First-principles data

r²SCAN+rVV10 run on 1T-TiSeS [P3m1] finished: calculated VBM–CBM gap = 0.00 eV
r²SCAN run on trigonal Li5NaS6Zn3 [P31m, trigonal] finished: calculated VBM–CBM gap = 2.79 eV